DFT results

crystal, symmetry, functional, result
rhombohedral Cd3Zn2S3Se2, R3m, Stillinger-Weber (force field), volume of the unit cell (hexagonal axes) 720.6 Å³; number of atoms in the cell 30
Mg5ZnSTe5, P3m1, r2SCAN+SOC, volume of the unit cell (12 atoms) 371.1 Å³